{"formula": "Ba₆AgN", "sg": "R3̄, rhombohedral", "case": "neutral Ag vacancy defect, 32 atoms/cell", "xc": "DFT-r2SCAN", "density of states within about 0.4 eV of the Fermi level [states/eV per atom]": 1.130}
{"formula": "NaCaVF₆", "sg": "P4₂nm, tetragonal", "xc": "r2SCAN + spin-orbit coupling", "orbital moments (spins along c, V) [μB]": -0.040, "orbital moments (spins along a, V) [μB]": -0.032}
{"formula": "Ag₂SnTe₂Se", "sg": "Cmc2₁, orthorhombic", "case": "Se vacancy defect", "xc": "r2SCAN+rVV10 with HSE06 band edges", "unpaired electrons (charge 0)": 0.00, "unpaired electrons (charge -1)": 1, "unpaired electrons (charge -2)": 0.00}
{"formula": "Sr₃LaTe₄", "sg": "Cmmm, orthorhombic", "xc": "r2SCAN+rVV10", "states at Fermi level with spin-orbit coupling [per eV per atom]": 0.31}
{"formula": "RhIrTe₄", "sg": "P2/m, monoclinic", "xc": "r2SCAN+rVV10", "wavelength (dip in reflectance) [nm]": 700, "reflectance (dip in reflectance) [%]": 49}
{"formula": "Ti₂Se", "sg": "P6₃/mmc, hexagonal", "xc": "DFT-r2SCAN", "lattice constant a [Å]": 3.284, "lattice constant c [Å]": 11.27, "density [g/cm³]": 5.513, "mean distance to the nearest neighbour [Å]": 2.592, "shortest distance from Ti to its first shell of neighbours [Å]": 2.592, "longest distance from Ti to its first shell of neighbours [Å]": 2.829}
{"formula": "Zr₃S₅Te", "sg": "P3m1, trigonal", "xc": "r2SCAN+rVV10", "formation energy [eV per atom]": -1.73}
{"formula": "C₁₂H₈Br₂CoN₄", "sg": "Pnnm, orthorhombic", "xc": "r2SCAN+rVV10", "electrons per atom (filled shells, Co 3d)": 7.3, "band centre from the valence band top (filled shells, Co 3d) [eV]": -2.12, "electrons per atom (filled shells, C 2p)": 2.5, "band centre from the valence band top (filled shells, C 2p) [eV]": -5.54, "electrons per atom (filled shells, N 2p)": 3.4, "band centre from the valence band top (filled shells, N 2p) [eV]": -4.45}